Calculations on the cesium potassium fluoride Cs2KF3 in #71 with r2SCAN meta-GGA yield an electron density of states mass of 0.45 m_e, an effective density of conduction states at 300 K of 7.7e+18 per cm³, a distance to the next conduction band of 0.92 eV, a hole mass of 2.4 m_e, a hole density of states mass of 9.5 m_e and an effective density of valence states at 300 K of 7.3e+20 per cm³.
Calculations on barium metaniobate in #12 with r2SCAN meta-GGA yield an electron density of states mass of 1.8 m_e, an effective density of conduction states at 300 K of 6.2e+19 per cm³, a distance to the next conduction band of 0.49 eV, a hole mass of 1.9 m_e, a hole density of states mass of 4.5 m_e and an effective density of valence states at 300 K of 2.4e+20 per cm³.
Calculations on C15H12AgF3N4O3S in #2 with r²SCAN+rVV10 yield an electron density of states mass of 5.3 m_e, an effective density of conduction states at 300 K of 3.1e+20 per cm³, a distance to the next conduction band of 0.04 eV, a hole mass of 9.1 m_e, a hole density of states mass of 12 m_e and an effective density of valence states at 300 K of 1e+21 per cm³.
With r2SCAN meta-GGA, we obtain for LiBaLuS3 in Cmcm an electron density of states mass of 0.51 m_e, an effective density of conduction states at 300 K of 9.2e+18 per cm³, a distance to the next conduction band of 0.72 eV, a hole mass of 0.81 m_e, a hole density of states mass of 1.1 m_e and an effective density of valence states at 300 K of 2.8e+19 per cm³.
With r²SCAN+U, we obtain for double perovskite Ca2FeO6W an electron density of states mass of 2.3 m_e, an effective density of conduction states at 300 K of 8.6e+19 per cm³, a distance to the next conduction band of its spin of 0.00 eV, a hole mass of 8.2 m_e, a hole density of states mass of 14 m_e and an effective density of valence states at 300 K of 1.4e+21 per cm³.
Calculations on C2H6ClN3OS in #14 with r²SCAN+rVV10 yield an electron density of states mass of 7.7 m_e, an effective density of conduction states at 300 K of 5.3e+20 per cm³, a distance to the next conduction band of 0.00 eV, a hole mass of 3.1 m_e, a hole density of states mass of 4.8 m_e and an effective density of valence states at 300 K of 2.6e+20 per cm³.
With r2SCAN meta-GGA, we obtain for the lithium barium iridium fluoride LiBaIrF6 in #149 an electron density of states mass of 21 m_e, an effective density of conduction states at 300 K of 2.4e+21 per cm³, a distance to the next conduction band of 0.06 eV, a hole mass of 47 m_e, a hole density of states mass of 31 m_e and an effective density of valence states at 300 K of 4.4e+21 per cm³.
Calculations on Ge2K3LuO7 in #194 with r2SCAN meta-GGA yield an electron density of states mass of 0.50 m_e, an effective density of conduction states at 300 K of 8.9e+18 per cm³, a distance to the next conduction band of 0.56 eV, a hole mass of 3.2 m_e, a hole density of states mass of 4.8 m_e and an effective density of valence states at 300 K of 2.6e+20 per cm³.
With r²SCAN+rVV10, we obtain for the Cs-Na-Bi compound CsNa2Bi in #59 an electron density of states mass of 0.11 m_e, an effective density of conduction states at 300 K of 8.8e+17 per cm³, a distance to the next conduction band of 0.84 eV, a hole mass of 0.82 m_e, a hole density of states mass of 2.5 m_e and an effective density of valence states at 300 K of 9.7e+19 per cm³.
With r2SCAN meta-GGA, we obtain for the thallium beryllium tin fluoride Tl2BeSnF6 in #1 an electron density of states mass of 1.9 m_e, an effective density of conduction states at 300 K of 6.7e+19 per cm³, a distance to the next conduction band of 0.73 eV, a hole mass of 2.1 m_e, a hole density of states mass of 3.7 m_e and an effective density of valence states at 300 K of 1.8e+20 per cm³.
With r²SCAN+rVV10, we obtain for BrCl3H2Y2 in #156 an electron density of states mass of 6.2 m_e, an effective density of conduction states at 300 K of 3.9e+20 per cm³, a distance to the next conduction band of 0.01 eV, a hole mass of 2.5 m_e, a hole density of states mass of 3.9 m_e and an effective density of valence states at 300 K of 1.9e+20 per cm³.
With r2SCAN meta-GGA, we obtain for Li2Tl2ThS4 in C2/m an electron density of states mass of 1.4 m_e, an effective density of conduction states at 300 K of 4.3e+19 per cm³, a distance to the next conduction band of 0.45 eV, a hole mass of 0.57 m_e, a hole density of states mass of 0.58 m_e and an effective density of valence states at 300 K of 1.1e+19 per cm³.